- Sc2CF2 [P-3m1]: r²SCAN and r²SCAN+rVV10 electronic permittivity 6.59, ionic permittivity 17.2, refractive index 2.57, birefringence 0.936, reflectance below the gap 0.193, electronic polarisability 9.44 Å³ per formula unit
- ZnMo2O7 [P2_1]: r²SCAN electronic permittivity 3.56, ionic permittivity 4.66, refractive index 1.89, birefringence 0.099, reflectance below the gap 0.094, electronic polarisability 16.5 Å³ per formula unit
- BaOsF6 [R-3]: HSE electronic permittivity 2.54, refractive index 1.60, birefringence 0.045, reflectance below the gap 0.053, electronic polarisability 9.31 Å³ per formula unit
- Ca4Ru6O19 [I23]: r²SCAN and HSE06 electronic permittivity 7.46, ionic permittivity 17.0, refractive index 2.73, birefringence 0.000, reflectance below the gap 0.215, electronic polarisability 60.9 Å³ per formula unit
- natisite-type Li2TiGeO5: r²SCAN (remark: on the structure from r²SCAN) electronic permittivity 3.50
- SrPtTeO6 [P312]: r²SCAN electronic permittivity 4.06, ionic permittivity 4.62, refractive index 2.01, birefringence 0.393, reflectance below the gap 0.113, electronic polarisability 15.4 Å³ per formula unit
- SrAs [P-62m]: HSE electronic permittivity 7.17, refractive index 2.68, birefringence 0.679, reflectance below the gap 0.208, electronic polarisability 9.81 Å³ per formula unit
- MgV3O8 [Cm]: HSE electronic permittivity 5.60, refractive index 2.37, birefringence 0.260, reflectance below the gap 0.165, electronic polarisability 19.8 Å³ per formula unit
- Sr3YCr2O8 [P1]: r²SCAN+U and HSE06 electronic permittivity 4.56, ionic permittivity 14.1, refractive index 2.13, birefringence 0.170, reflectance below the gap 0.131, electronic polarisability 23.3 Å³ per formula unit
- ScSiSe3 [R-3]: r²SCAN and r²SCAN+rVV10 electronic permittivity 7.21, ionic permittivity 4.44, refractive index 2.69, birefringence 0.574, reflectance below the gap 0.209, electronic polarisability 19.6 Å³ per formula unit
- Ba3Ge6O9N4 [P3]: HSE electronic permittivity 3.32, refractive index 1.82, birefringence 0.031, reflectance below the gap 0.085, electronic polarisability 35.7 Å³ per formula unit
- SrAl2Cl8 [I41/acd]: r²SCAN and r²SCAN+rVV10 (remark: has imaginary modes) electronic permittivity 2.44, refractive index 1.56, birefringence 0.009, reflectance below the gap 0.048, electronic polarisability 25.1 Å³ per formula unit, highest polar longitudinal frequency 548 cm-1
- KTb2CuS4 [Cmcm]: HSE electronic permittivity 5.45, refractive index 2.33, birefringence 0.180, reflectance below the gap 0.160, electronic polarisability 26.1 Å³ per formula unit
- K2SrV4O12 [P4/nbm]: r²SCAN electronic permittivity 3.08, ionic permittivity 5.13, refractive index 1.76, birefringence 0.094, reflectance below the gap 0.075, electronic polarisability 31.0 Å³ per formula unit
- YAlTe3 [Ama2]: HSE electronic permittivity 6.39, refractive index 2.53, birefringence 0.367, reflectance below the gap 0.188, electronic polarisability 27.7 Å³ per formula unit
- VCoAs [Pnma]: PBEsol+U electronic permittivity 49.0, ionic permittivity 13.7, refractive index 7.00, birefringence 0.480, reflectance below the gap 0.563, electronic polarisability 8.81 Å³ per formula unit
- Ba2BiFeO6 [Fm-3m]: r²SCAN+U and HSE06 electronic permittivity 5.70, ionic permittivity 21.6, refractive index 2.39, birefringence 0.000, reflectance below the gap 0.168, electronic polarisability 20.6 Å³ per formula unit
- Sr2BiGaO6 [I4/m]: HSE electronic permittivity 4.56, refractive index 2.13, birefringence 0.003, reflectance below the gap 0.131, electronic polarisability 16.8 Å³ per formula unit
- β-Li3VO4: r²SCAN electronic permittivity 3.06, ionic permittivity 3.45, refractive index 1.75, birefringence 0.049, reflectance below the gap 0.074, electronic polarisability 8.15 Å³ per formula unit